Calculated properties

Meep, on r2SCAN with the gap of HSE06 gives wolframite-type manganese molybdate a wire-grid polarization extinction ratio (PER) at 365 nm of 16.8 dB and a wire grid polariser transmission at 365 nm of 68 %.